Calculations on monoclinic Na2Pd2USe4 [C2/m, No. 12] with r2SCAN meta-GGA yield a Fermi-level DOS projected onto Pd 4d orbitals (per eV per Pd atom) of 0.42, a Fermi-level DOS projected onto U 6d orbitals (per eV per U atom) of 0.10, a Fermi-level DOS projected onto U 5f orbitals (per eV per U atom) of 0.59 and a Fermi-level DOS projected onto Se 4p orbitals (per eV per Se atom) of 0.20. Calculations on LaMg2P2 [P-3m1] with r2SCAN meta-GGA yield a Fermi-level DOS projected onto La 5d orbitals (per eV per La atom) of 1.06, a Fermi-level DOS projected onto La 4f orbitals (per eV per La atom) of 0.14 and a Fermi-level DOS projected onto P 3p orbitals (per eV per P atom) of 0.093. Calculations on tetragonal Y2Cu2Al [P4/mbm, No. 127] with r2SCAN meta-GGA yield a Fermi-level DOS projected onto Y 4d orbitals (per eV per Y atom) of 1.08, a Fermi-level DOS projected onto Cu 3d orbitals (per eV per Cu atom) of 0.097 and a Fermi-level DOS projected onto Al 3p orbitals (per eV per Al atom) of 0.57. With r2SCAN meta-GGA, we obtain for hexagonal Zr9Mo4Ru [P63/mmc, No. 194] a Fermi-level DOS projected onto Zr 4d orbitals (per eV per Zr atom) of 0.71, a Fermi-level DOS projected onto Mo 4d orbitals (per eV per Mo atom) of 0.62 and a Fermi-level DOS projected onto Ru 4d orbitals (per eV per Ru atom) of 0.38. Calculations on Ti2VIr [P4/mmm] with r2SCAN meta-GGA yield a Fermi-level DOS projected onto Ti 3d orbitals (per eV per Ti atom) of 0.71, a Fermi-level DOS projected onto V 3d orbitals (per eV per V atom) of 0.78 and a Fermi-level DOS projected onto Ir 5d orbitals (per eV per Ir atom) of 0.22. Calculations on tetragonal LaNiZnN [P4/nmm, No. 129] with r2SCAN meta-GGA yield a Fermi-level DOS projected onto La 5d orbitals (per eV per La atom) of 0.16, a Fermi-level DOS projected onto La 4f orbitals (per eV per La atom) of 0.027, a Fermi-level DOS projected onto Ni 3d orbitals (per eV per Ni atom) of 0.27, a Fermi-level DOS projected onto Zn 3d orbitals (per eV per Zn atom) of 0.007 and a Fermi-level DOS projected onto N 2p orbitals (per eV per N atom) of 0.088. Calculations on cubic CaTi2Al20 [Fd-3m, No. 227] with r2SCAN meta-GGA yield a Fermi-level DOS projected onto Ca 3d orbitals (per eV per Ca atom) of 0.17, a Fermi-level DOS projected onto Ti 3d orbitals (per eV per Ti atom) of 0.56 and a Fermi-level DOS projected onto Al 3p orbitals (per eV per Al atom) of 0.20. With r2SCAN meta-GGA, we obtain for monoclinic CuZn2Ga8 [C2/m, No. 12] a Fermi-level DOS projected onto Cu 3d orbitals (per eV per Cu atom) of 0.081, a Fermi-level DOS projected onto Zn 3d orbitals (per eV per Zn atom) of 0.009, a Fermi-level DOS projected onto Ga 4s orbitals (per eV per Ga atom) of 0.073 and a Fermi-level DOS projected onto Ga 4p orbitals (per eV per Ga atom) of 0.23.